When cubic IrNiW$_6$ in Pm$\bar{3}$ is calculated with DFT (r2SCAN), the cell volume V (8 atoms) is 121.0 Å³.
When CaTa2O6 in P-31m is calculated with DFT (r2SCAN), the volume of the conventional unit cell (Z = 1) is 120.1 Å³ and the volume per atom is 13.34 Å³.
We ran r2SCAN+rVV10 on monoclinic AuF$_3$Sn in P2$_1$ and found that its unit-cell volume is 1242 Å³ and its number of atoms in the cell is 80.
When Al2BP3 in Imm2 is calculated with DFT (PBEsol), the cell volume V (Z = 2) is 206.0 Å³.